r2SCAN run on alpha-alumina (space group R-3c), nitrogen-for-oxygen substitution complexed with a copper interstitial defect finished: metastable (3+/4+) defect level above the top of the valence band = -0.83 eV
r2SCAN run on sinoite (disilicon dinitride oxide), boron-for-silicon substitution complexed with an oxygen antisite on the nitrogen site finished: metastable (1-/0) defect level above the top of the valence band = 5.47 eV, metastable (2-/1-) defect level above the top of the valence band = 4.68 eV
HSE06 run on monoclinic zirconia, gallium-for-zirconium substitution complexed with a strontium-for-zirconium substitution finished: metastable (3-/2-) defect level above the top of the valence band = 1.79 eV, metastable (3-/2-) defect level below the bottom of the conduction band = 3.42 eV
r2SCAN run on beta-gallium oxide, germanium-for-gallium substitution complexed with an oxygen interstitial finished: metastable (0/1+) defect level above the top of the valence band = 1.83 eV, metastable (1-/0) defect level above the top of the valence band = 1.66 eV
HSE06 run on indium phosphide (InP), beryllium-for-indium substitution complexed with a phosphorus vacancy finished: metastable (1+/2+) defect level above the top of the valence band = 0.79 eV, metastable (1+/2+) defect level below the bottom of the conduction band = 0.56 eV, metastable (0/1+) defect level above the top of the valence band = 0.31 eV, metastable (0/1+) defect level below the bottom of the conduction band = 1.04 eV
HSE06 run on bixbyite indium oxide (space group Ia-3), sulfur-for-oxygen substitution (remark: the host may rearrange around S_O(+4); S_O(+4) may not be converged) finished: metastable (3+/4+) defect level above the top of the valence band = 1.69 eV, metastable (3+/4+) defect level below the bottom of the conduction band = 0.91 eV
r2SCAN run on rutile germanium dioxide (space group P4_2/mnm), gallium-for-germanium substitution complexed with a nitrogen-for-oxygen substitution (remark: Ga_Ge–N_O(+3) has rearranged away from the named sites) finished: metastable (2+/3+) defect level above the top of the valence band = 0.63 eV
r2SCAN run on IGZO (InGaZnO4) (space group P2/m), indium vacancy, ordered alloy structure finished: metastable (2-/1-) defect level above the top of the valence band = 0.43 eV
PBE0 run on quartz (silica) (space group P3_221), magnesium-for-silicon substitution complexed with a sulfur-for-oxygen substitution (remark: Mg_Si–S_O(+1) may not be converged) finished: metastable (1+/2+) defect level above the top of the valence band = 3.00 eV, metastable (0/1+) defect level above the top of the valence band = 3.00 eV
HSE06 run on cubic Y2O3 (space group Ia-3), Si on Y's site next to a vacancy of O finished: metastable (0/1+) defect level above the top of the valence band = 4.64 eV, metastable (0/1+) defect level below the bottom of the conduction band = 1.01 eV, metastable (1-/0) defect level above the top of the valence band = 4.43 eV, metastable (1-/0) defect level below the bottom of the conduction band = 1.23 eV, metastable (2-/1-) defect level above the top of the valence band = 5.24 eV, metastable (2-/1-) defect level below the bottom of the conduction band = 0.42 eV
HSE06 run on ZnTe (space group F-43m), P on Te's site next to interstitial H finished: metastable (2-/1-) defect level above the top of the valence band = 1.25 eV, metastable (2-/1-) defect level below the bottom of the conduction band = 0.99 eV